| compound | symmetry | theory | calculated hydrostatic band-gap deformation potential (∂Eg/∂ ln V) [eV] | dE_g/dP [meV per GPa] | calculated dE_g^dir/d ln V [eV] |
|---|---|---|---|---|---|
| PbGa2O4 | Ama2 | r²SCAN | 2.18 | -32.8 | 2.01 |